Calculated properties

Task: estimate the SevenNet-0 (machine-learned potential) result for Cd2Mg2SSe3 [P3m1].
Answer: conventional cell volume (8 atoms) 220.5 Å³

Task: estimate the r²SCAN result for tetragonal Pb$_2$NbO$_4$ [I4/mmm, #139] (remark: doubtful: two programs disagree under PBEsol).
Answer: unit-cell volume (14 atoms) 211.7 Å³

Task: estimate the PBEsol result for BaAg2As2 [I4/mmm].
Answer: unit cell volume 226.9 Å³ and number of atoms in the cell 10

Task: estimate the PBE result for monoclinic KAlS$_2$ [C2/c, #15].
Answer: volume of the unit cell 450.6 Å³ and number of atoms in the cell 16

Task: estimate the r²SCAN result for VNi12As3 [P4/mmm].
Answer: unit cell volume (16 atoms) 178.9 Å³ and volume per atom 11.18 Å³

Task: estimate the PET-OMat-S (machine-learned potential) result for rhombohedral Y$_2$CoAgBi$_2$ [R3m, #160].
Answer: unit cell volume (hexagonal axes) 446.3 Å³ and number of formula units Z 3

Q: What does SevenNet-l3i5 (machine-learned potential) give for Heusler MnCo$_2$Sb?
A: The unit cell volume (16 atoms) is 218.6 Å³ and the volume per atom is 13.66 Å³.

Task: estimate the r2SCAN+U result for Li3Co2Fe2O8 [C2/m].
Answer: unit cell volume 267.9 Å³ and number of atoms in the cell 30

Task: estimate the PBE result for tetragonal RuSi$_2$ [I4/mmm, #139].
Answer: unit cell volume (Z = 2) 79.62 Å³

Task: estimate the PBE+D3(BJ) result for monoclinic ZrPt$_3$Se$_8$ [P2/m, #10].
Answer: cell volume V 256.4 Å³ and number of formula units Z 1

Task: estimate the PBE+D3(BJ) result for trigonal Tl$_2$Ga$_2$SSe$_3$ [P3m1, #156].
Answer: unit cell volume 213.3 Å³, number of formula units Z 1 and volume per atom 26.66 Å³

Q: What does r²SCAN give for LiAgSe [F-43m]?
A: The volume of the conventional unit cell (Z = 4) is 241.4 Å³.

Task: estimate the PBE+D3(BJ) result for monoclinic ordered W$_{0.5}$Mo$_{0.5}$S$_2$ [Cm, #8].
Answer: unit cell volume 414.5 Å³ and number of atoms in the cell 24

Task: estimate the PBEsol result for tetragonal ScCuAg$_2$ [P4mm, #99].
Answer: unit cell volume 66.22 Å³ and number of atoms in the cell 4

Q: What does r²SCAN give for monoclinic TlCu$_3$Se$_2$ [C2/m, #12]?
A: The conventional cell volume (24 atoms) is 472.3 Å³.

Q: What does PBEsol give for orthorhombic Mg$_4$La$_4$BiSb$_3$O$_2$ [Amm2, #38]?
A: The unit cell volume (Z = 2) is 646.9 Å³.

Q: What does r²SCAN give for trigonal Sc$_2$SCl$_2$ [P-31m, #162]?
A: The unit cell volume (15 atoms) is 321.9 Å³.

Q: What does r²SCAN give for monoclinic Rb$_2$SrSn$_2$Se$_4$ [C2/m, #12]?
A: The unit-cell volume is 600.7 Å³ and the number of formula units Z is 2.

Q: What does r2SCAN+rVV10 give for monoclinic SbSeCl [C2/m, #12]?
A: The unit cell volume is 337.4 Å³, the number of atoms in the cell is 12 and the volume per atom is 28.11 Å³.

Task: estimate the PBE result for tetragonal TiCuCoAl [P4mm, #99].
Answer: conventional cell volume 52.56 Å³ and number of atoms in the cell 4

Task: estimate the SevenNet-0 (machine-learned potential) result for tetragonal Nb$_3$Rh$_2$Pt [P4/mmm, #123].
Answer: volume of the unit cell 97.66 Å³ and number of formula units Z 1

Task: estimate the r2SCAN-L result for orthorhombic YbCl$_2$ [Pbca, #61].
Answer: unit cell volume 594.2 Å³, number of formula units Z 8 and volume per atom 24.76 Å³

Q: What does r²SCAN give for cubic SrCuO$_3$?
A: The unit-cell volume is 56.25 Å³ and the number of formula units Z is 1.

Task: estimate the HISS result for tetragonal MgMn$_4$Se$_2$Te$_3$ [I-4m2, #119].
Answer: unit-cell volume (20 atoms) 603.5 Å³

Q: What does r²SCAN give for hexagonal Fe$_2$Co$_2$RhIr$_3$ [P-6m2, #187]?
A: The cell volume (Z = 1) is 103.8 Å³ and the volume per atom is 12.97 Å³.

Q: What does r²SCAN give for cubic Y$_2$Zr$_2$S$_7$ [Fd-3m, #227]?
A: The conventional cell volume is 2071 Å³ and the number of atoms in the cell is 88.

Q: What does PET-MAD-S 1.6 (machine-learned potential) give for orthorhombic Ti$_{15}$Al$_6$Bi$_2$As [Fmmm, #69]?
A: The unit cell volume (96 atoms) is 1630 Å³.

Q: What does r2SCAN+SOC give for tetragonal Zr$_2$Ti$_2$AsSb [I4mm, #107]?
A: The unit-cell volume is 229.6 Å³, the number of formula units Z is 2 and the volume per atom is 19.13 Å³.

Q: What does r²SCAN give for orthorhombic RbMn$_4$AsSe$_3$ [Amm2, #38]?
A: The cell volume is 515.5 Å³ and the number of formula units Z is 2.

Q: What does Stillinger-Weber (force field) give for Cd5Se4Te [F222]?
A: The cell volume V (40 atoms) is 1154 Å³.

Task: estimate the r²SCAN result for orthorhombic Y$_3$CoO$_6$ [Cmc2$_1$, #36].
Answer: unit cell volume 530.0 Å³, number of formula units Z 4 and volume per atom 13.25 Å³

Task: estimate the PBE+D3 result for B19 TiPd.
Answer: volume of the conventional unit cell 60.24 Å³, number of atoms in the cell 4 and volume per atom 15.06 Å³